With r²SCAN, we obtain for Cu$_{5}$Co$_{2}$ (11-20) (space group R-3m, No. 166) (6.2 Å slab) a mean nearest-neighbor separation of 2.416 Å, a height difference between the highest and lowest nuclei in the film of 4.913 Å and a shortest interatomic distance of 2.321 Å.